Calculated properties

r2SCAN+rVV10 predicts that In3S4 (space group P-43m) has an optical transmission window width above the lowest-energy plasmon of 0.49 eV, a width of the energy window where the principal components of Re ε differ in sign of 0.00 eV, a chroma C* of 15, a perceptual lightness L* of 40, an a* value of -1 and a colour coordinate b* of -15.

r2SCAN+rVV10 gives K3Ba2Bi5O15 (space group R-3m) an optical transmission window width above the lowest-energy plasmon of 0.30 eV, a width of the energy window where the principal components of Re ε differ in sign of 0.00 eV, a chroma C* of 4, a perceptual lightness L* of 38, an a* value of -3 and a colour coordinate b* of -4.

DFT-r2SCAN predicts that NaLa3O4 (space group Pm-3m) has an optical transmission window width above the lowest-energy plasmon of 0.49 eV, a width of the energy window where the principal components of Re ε differ in sign of 0.00 eV, a chroma C* of 78, a perceptual lightness L* of 70, an a* value of 21 and a colour coordinate b* of 75.